Formula  Space group  Functional  Sizes of the largest moments within atomic spheres (Sn) [μB]  Sizes of the largest moments within atomic spheres (Cl) [μB]
Na₂BiSnCl₈  P2/m  HSE06  0.25  0.12